Q: What does r2SCAN meta-GGA give for Ga3 Y2 in Cmcm?
A: The volume of the unit cell (Z = 4) is 442.2 Å³.